Simulation summary

## Ba₂Zn₂O₂TeSe (space group P3m1, trigonal)
HSE06 + SOC results
undoped Seebeck coefficient α at 900 K (scattering rate ∝ DOS): -548 uV/K

## CaSnSeS (space group Pmm2, orthorhombic)
r²SCAN + SOC results
remark: The undoped crystal's own electrons and holes change the coefficient by 10 μV/K or more up to 10¹⁸ per cm³ at 300 K, up to 10¹⁹ at 600 K and up to 10¹⁹ at 900 K, and the second set's often at heavier doping and lower temperature too. Those values hang on the gap, and on giving electrons and holes the same relaxation time. r2SCAN usually makes a gap too narrow. HSE06 gives these bands a gap of 0.13 eV
undoped Seebeck coefficient α at room temperature (scattering rate ∝ DOS): 68 uV/K
undoped Seebeck coefficient α at 600 K (scattering rate ∝ DOS): 45 uV/K
undoped Seebeck coefficient α at 900 K (scattering rate ∝ DOS): 41 uV/K

## chalcopyrite ZnSnAs₂
HSE06 + SOC results
undoped Seebeck coefficient α at 600 K (scattering rate ∝ DOS): -572 uV/K
undoped Seebeck coefficient α at 900 K (scattering rate ∝ DOS): -371 uV/K

## Zr₂N₂S (space group P-3m1, trigonal)
r²SCAN + SOC results
remark: The undoped crystal's own electrons and holes change the coefficient by 10 μV/K or more up to 10¹⁸ per cm³ at 900 K, and the second set's often at heavier doping and lower temperature too. Those values hang on the gap, and on giving electrons and holes the same relaxation time. r2SCAN usually makes a gap too narrow. HSE06 gives these bands a gap of 1.42 eV
undoped Seebeck coefficient α at 600 K (scattering rate ∝ DOS): 113 uV/K
undoped Seebeck coefficient α at 900 K (scattering rate ∝ DOS): 22 uV/K

## MgHgS2 (space group P3m1)
HSE06 + SOC results
undoped Seebeck coefficient α at 900 K (scattering rate ∝ DOS): -940 uV/K

## CdInSbS (space group R3m, rhombohedral)
r²SCAN + SOC results
remark: The undoped crystal's own electrons and holes change the coefficient by 10 μV/K or more up to 10¹⁹ per cm³ at 300 K, up to 10¹⁹ at 600 K and up to 10²⁰ at 900 K, and the second set's often at heavier doping and lower temperature too. Those values hang on the gap, and on giving electrons and holes the same relaxation time. r2SCAN usually makes a gap too narrow. HSE06 gives these bands a gap of 0.04 eV
undoped Seebeck coefficient α at room temperature (scattering rate ∝ DOS): 8 uV/K
undoped Seebeck coefficient α at 600 K (scattering rate ∝ DOS): -54 uV/K
undoped Seebeck coefficient α at 900 K (scattering rate ∝ DOS): -71 uV/K

## Mg₂ZnP₂ (space group P3m1, trigonal)
HSE06 + SOC results
undoped Seebeck coefficient α at 900 K (scattering rate ∝ DOS): -396 uV/K

## ordered CuIn₀.₅Ga₀.₅Te₂ (space group I-4, tetragonal)
HSE06 + SOC results
undoped Seebeck coefficient α at 600 K (scattering rate ∝ DOS): -819 uV/K
undoped Seebeck coefficient α at 900 K (scattering rate ∝ DOS): -527 uV/K

## BaAg₂SiSe₄ (space group I-42m, tetragonal)
HSE06 + SOC results
undoped Seebeck coefficient α at 600 K (scattering rate ∝ DOS): -831 uV/K
undoped Seebeck coefficient α at 900 K (scattering rate ∝ DOS): -580 uV/K

## InAsS3 (space group Cmc21)
HSE06 + SOC results
undoped Seebeck coefficient α at 900 K (scattering rate ∝ DOS): -690 uV/K

## La₃Au₃Sb₄ (space group I-43d, cubic)
HSE06 + SOC results
undoped Seebeck coefficient α at 600 K (scattering rate ∝ DOS): -634 uV/K
undoped Seebeck coefficient α at 900 K (scattering rate ∝ DOS): -428 uV/K

## As₂TeSe₂ (space group R3m, rhombohedral)
r²SCAN + SOC results
remark: The undoped crystal's own electrons and holes change the coefficient by 10 μV/K or more up to 10¹⁸ per cm³ at 600 K and up to 10¹⁹ at 900 K, and the second set's often at heavier doping and lower temperature too. Those values, of which some even have their sign reversed, hang on the gap, and on giving electrons and holes the same relaxation time. r2SCAN usually makes a gap too narrow. HSE06 gives these bands a gap of 0.69 eV
undoped Seebeck coefficient α at room temperature (scattering rate ∝ DOS): -770 uV/K
undoped Seebeck coefficient α at 600 K (scattering rate ∝ DOS): -381 uV/K
undoped Seebeck coefficient α at 900 K (scattering rate ∝ DOS): -253 uV/K

## Sr₃Rh₈B₆ (space group Fmmm, orthorhombic)
r²SCAN + SOC results
remark: The undoped crystal's own electrons and holes change the coefficient by 10 μV/K or more up to 10²¹ per cm³ at 300 K, up to 10²¹ at 600 K and up to 10²¹ at 900 K, and the second set's often at heavier doping and lower temperature too. Those values, of which some even have their sign reversed, hang on the overlap, and on giving electrons and holes the same relaxation time. r2SCAN can close a real gap. HSE06 gives these bands no gap
undoped Seebeck coefficient α at room temperature (scattering rate ∝ DOS): -4 uV/K
undoped Seebeck coefficient α at 600 K (scattering rate ∝ DOS): -11 uV/K
undoped Seebeck coefficient α at 900 K (scattering rate ∝ DOS): -16 uV/K

## pyrochlore Ca₂Sb₂O₇
r²SCAN + SOC results
remark: The undoped crystal's own electrons and holes change the coefficient by 10 μV/K or more up to 10¹⁹ per cm³ at 600 K and up to 10²⁰ at 900 K, and the second set's often at heavier doping and lower temperature too. Those values, of which some even have their sign reversed, hang on the gap, and on giving electrons and holes the same relaxation time. r2SCAN usually makes a gap too narrow. HSE06 gives these bands a gap of 1.44 eV
undoped Seebeck coefficient α at 600 K (scattering rate ∝ DOS): -428 uV/K
undoped Seebeck coefficient α at 900 K (scattering rate ∝ DOS): -276 uV/K

## InTe (space group R-3m)
r²SCAN + SOC results
remark: The undoped crystal's own electrons and holes change the coefficient by 10 μV/K or more up to 10¹⁸ per cm³ at 600 K and up to 10¹⁹ at 900 K, and the second set's often at heavier doping and lower temperature too. Those values hang on the gap, and on giving electrons and holes the same relaxation time. r2SCAN usually makes a gap too narrow. HSE06 gives these bands a gap of 0.84 eV
undoped Seebeck coefficient α at room temperature (scattering rate ∝ DOS): 461 uV/K
undoped Seebeck coefficient α at 600 K (scattering rate ∝ DOS): 172 uV/K
undoped Seebeck coefficient α at 900 K (scattering rate ∝ DOS): 86 uV/K

## HfZr₂Se₆ (space group P-3m1, trigonal)
HSE06 + SOC results
undoped Seebeck coefficient α at 600 K (scattering rate ∝ DOS): 421 uV/K
undoped Seebeck coefficient α at 900 K (scattering rate ∝ DOS): 276 uV/K

## TaMnFeGe (space group F-43m, cubic)
r²SCAN + SOC results
remark: The undoped crystal's own electrons and holes change the coefficient by 10 μV/K or more up to 10¹⁸ per cm³ at 600 K and up to 10¹⁹ at 900 K, and the second set's often at heavier doping and lower temperature too. Those values hang on the gap, and on giving electrons and holes the same relaxation time. HSE06 gives these bands a gap of 1.21 eV
undoped Seebeck coefficient α at room temperature (scattering rate ∝ DOS): 193 uV/K
undoped Seebeck coefficient α at 600 K (scattering rate ∝ DOS): 281 uV/K
undoped Seebeck coefficient α at 900 K (scattering rate ∝ DOS): 246 uV/K

## Ag₂GeS₃ (space group Cc, monoclinic)
HSE06 + SOC results
undoped Seebeck coefficient α at 900 K (scattering rate ∝ DOS): -825 uV/K

## AuCdSb (space group F-43m)
r²SCAN + SOC results
remark: The undoped crystal's own electrons and holes change the coefficient by 10 μV/K or more up to 10²¹ per cm³ at 300 K, up to 10²¹ at 600 K and up to 10²¹ at 900 K, and the second set's often at heavier doping and lower temperature too. Those values hang on the overlap, and on giving electrons and holes the same relaxation time. r2SCAN can close a real gap. HSE06 gives these bands no gap
undoped Seebeck coefficient α at room temperature (scattering rate ∝ DOS): 2 uV/K
undoped Seebeck coefficient α at 600 K (scattering rate ∝ DOS): 2 uV/K
undoped Seebeck coefficient α at 900 K (scattering rate ∝ DOS): 2 uV/K